DFT results

[r²SCAN+rVV10] HK3OS4W [Pmn21, no. 31]: ΔEf = -1.31 eV/atom
[TM] Al2As2Cs2S [C2/m, no. 12]: ΔEf = -0.82 eV/atom
[GGA-PBEsol] AuMg2NbPd2 [I4/mmm, no. 139]: ΔEf = -0.51 eV/atom
[r²SCAN+rVV10] Ag5Br6 [C2/m]: ΔEf = -0.42 eV/atom